r2SCAN run on PdRh₂Si (P4/mmm, tetragonal) finished: V_zz at the Rh nucleus = 0.59 ×10²¹ V/m², rhodium electric field gradient (EFG) asymmetry parameter = 0.00, V_zz at the Pd nucleus = 1.62 ×10²¹ V/m², palladium electric field gradient (EFG) asymmetry parameter = 0.00, magnitude of the Pd quadrupole coupling constant = 25.8 MHz, Pd NQR frequency ν_NQR (highest line) = 7.74 MHz